Simulation summary

PtIrCaSi2 (I-4m2) by DFT (r2SCAN) -> average QTAIM charge of Ca 1.40 e, average QTAIM charge of Ir -1.38 e, average QTAIM charge of Pt -1.36 e, average QTAIM charge of Si 0.67 e
Y4HoN5 (I4/mmm) by DFT (r2SCAN) -> minimum holmium–nitrogen bond distance d_min 2.43 Å, minimum yttrium–nitrogen bond distance d_min 2.43 Å
Bi3Cd4Cs (P4/mmm), under uniaxial strain of -1.2% in the [110] direction by AM05 -> N(E) within ~0.2 eV of E_F 0.152 states/eV per atom
Rh4Ru5 (I4/mmm) by DFT (r2SCAN) -> occupation n_4d per Ru atom 7.1, Ru 4d-band center vs. E_F (occupied states) -3.16 eV, occupation n_4d per Rh atom 8.1, Rh 4d-band center vs. E_F (occupied states) -3.16 eV
BiY3O7 (Cmcm) by DFT (r2SCAN) -> m_h* along a 0.87 m_0, hole effective mass along the b axis 3.6 m_0, hole mass parallel to the c-axis 4.1 m_0
BaAuPb3 (I4mm) by PET-OMat-S (machine-learned potential) (remark: doubtful: it relaxed to a cell whose proportions differ from the given one's by over 8%) -> lowest ω_opt(Γ) (< 0 if imaginary) 16.69 1/cm
zircon-type ytterbium orthovanadate by hybrid DFT (HSE06) -> elastic stiffness constant C33 339.9 GPa, elastic stiffness constant C44 52.73 GPa, ν_H 0.326, polycrystalline longitudinal elastic wave velocity v_l 6.100 km s⁻¹, transverse acoustic velocity v_T in polycrystalline form 3.098 km s⁻¹, Θ_D (elastic) 443.7 K
In3Ti (I4/mmm) by DFT (r2SCAN) -> distance between nearest indium atoms 2.96 Å, minimum titanium–indium bond distance d_min 2.96 Å
dicobalt silicide (Co2Si) (Pnma), double counting: fixed, bands: pbesol, kelvin: 600 by PBEsol+DMFT at 600 K with a fixed double counting, paramagnetic -> DMFT bandgap E_g in the PM phase 0.0 eV, mass renormalisation factor within DMFT 1.58, electronic specific heat coefficient γ per formula unit from dynamical mean-field theory 14.6 mJ/(mol K²), largest long-time local moment (z component, paramagnetic DMFT) 0.29 μ_B, largest unscreened (instantaneous) local moment along one axis within DMFT 1.41 μ_B [expt.: Co2Si (Pnma): band gap 0 eV (metallic, no gap)]
molybdenum trifluoride (MoF3) (R-3c) by r2SCAN with the gap of HSE06, with independent particles -> film k at 365 nm 0.00, thin-film refractive index (n) at λ = 365 nm 1.77
MgSr8 (I4/mmm) by DFT (r2SCAN) -> unscreened free-carrier plasma energy ħω_p 2.48 eV, minimum principal-axis bare plasma energy ħω_p,min 2.28 eV, ħω of the lowest plasmon 5.98 eV, plasmonic quality factor −ε_1/ε_2 at 633 nm 1.4, absorptance averaged over the solar spectrum in the opaque limit 31 %, T_lum (film thickness 10 nm) 59 %
GaSiAsS (P3m1) by r2SCAN+rVV10 -> energy spacing of the two uppermost valence bands 0.73 eV
ordered CdSe0.5S0.5 (P3m1) by r2SCAN+rVV10 -> average vibrational frequency of the cadmium atoms 99 1/cm, average vibrational frequency of the selenium atoms 152 1/cm, average vibrational frequency of the sulfur atoms 242 1/cm
huntite-type YFe3(BO3)4 (R32) by r2SCAN+U -> C11 343 GPa, C12 185 GPa, C13 109 GPa, C33 219 GPa, C44 50.1 GPa, C14 28.8 GPa
amorphous (Ta2O5)0.426(PbO)0.529(Nb2O5)0.044 by r2SCAN+rVV10 (remark: a learned potential made the glass) -> density ρ 7.805 g/cm^3, tensile modulus 55.740 GPa, average cation coordination 5.694, average bond distance 2.179 Å, energy of formation -2.626 eV atom⁻¹
Hg4S2SeTe (R3m) by Stillinger-Weber (force field) (remark: without LO-TO splitting) -> maximum zone-center phonon frequency (no LO-TO splitting) 336 1/cm
ordered Mg0.5Cd0.5Te0.25Se0.75 (C2), Te-on-Se antisite, growth environment most conducive to this defect, lattice site 4c (0.25, 0.24, 0.26) by r2SCAN+rVV10 with HSE06 band edges -> E_form (E_F at midgap) 0.25 eV
SnNi6Sb (P-6m2) by HSE12 -> bulk modulus K 190 GPa
InB2N3 (P6_3/m), at p = 1 GPa by B1WC -> computed band gap 2.95 eV
C9H18N4O2 (P-1) by r2SCAN+rVV10 -> E_hull 130 meV/atom, atomization energy per atom 4.40 eV atom⁻¹, density ρ 1.39 g/cm^3
Sn3IrLa (I4mm) by optB88-vdW (remark: doubtful: it includes the strain energy of another functional's geometry) -> formation energy per atom -0.38 eV atom⁻¹
RuLiCsF6 (P312) by DFT (r2SCAN) -> electron effective mass along c 42 m_0
InAsS3, neutral S vacancy (next to 1 As and 2 In) in a sheet, 20-atom supercell by DFT (r2SCAN) (remark: doubtful) -> CBM depth below vacuum 4.56 eV
LaCs3Sb2O6 (P-3m1) by hybrid DFT (HSE06) -> computed minimum direct band gap 4.07 eV, computed fundamental gap including spin–orbit effects 4.02 eV, computed direct gap E_g,dir with spin-orbit coupling included 4.02 eV
Al2InAg3Se6 (I-4) by r2SCAN+rVV10 -> V_zz(In) -1.34 ×10²¹ V/m², quadrupole asymmetry parameter for indium 0.76, magnitude of the In quadrupole coupling constant 25.1 MHz, frequency of the uppermost In NQR line 3.98 MHz
Co3NiBaO8 (R-3m) by DFT (r2SCAN) -> volume 13.0 A^3/atom
ZnGa2GeN4 (I-42m), temperature: 300, grain: 2 by Boltzmann equation in the hybrid HSE06 -> mean phonon thermal conductivity at room temperature from Boltzmann transport with the HSE06 hybrid functional 90.10 W/(m K), smallest eigenvalue of κ_lat (HSE06, phonon BTE, T = 300 K) 88.82 W/(m K), lattice thermal conductivity anisotropy ratio κ_max/κ_min at room temperature (BTE, HSE06) 1.04, average phonon linewidth-to-frequency ratio at room temperature from the Boltzmann transport equation with HSE06 0.39 %, relative weight of the Wigner coherence term in κ_lat at room temperature (BTE with the HSE06 hybrid functional) 0.20 %, average lattice thermal conductivity at room temperature for a grain size of 2 nm (BTE, HSE06) 2.39 W/(m K)
SrHgGeSe4 (Ama2), (100) surface, ending in half a plane of Sr over Se by r2SCAN+rVV10 -> vertical relaxation of surface strontium (negative towards the centre of the slab) -0.67 Å
Cd3Se2S (Cc), S-on-Cd antisite, Wyck. 4a, frac. coords. 0.02 0.42 0.01 by hybrid DFT (HSE06) -> charge-state transition level (2+/+) referenced to the VBM 0.20 eV, charge-state transition level (2+/+) under the CBM 1.49 eV, charge-state transition level (+/0) referenced to the VBM 0.37 eV, charge-state transition level (+/0) under the CBM 1.32 eV, charge-state transition level (0/-) referenced to the VBM 1.44 eV, charge-state transition level (0/-) under the CBM 0.25 eV
zinc-blende InP (F-43m), C on P's site next to a vacancy of P by DFT (r2SCAN) (remark: at or just beyond a band edge in HSE06) -> charge-state transition level (0/2-) referenced to the VBM 1.10 eV
ordered Cd0.5Zn0.5S (P-4m2), electron transport by r2SCAN+SOC -> thermopower at 900 K for a doping level of 1e+18 cm⁻³ -420 μV K⁻¹, thermopower at 900 K for a doping level of 1e+19 cm⁻³ -229 μV K⁻¹, thermopower at 900 K for a doping level of 1e+20 cm⁻³ -83 μV K⁻¹
gamma-indium monoselenide (R3m) by r2SCANh -> volume 30.6 A^3/atom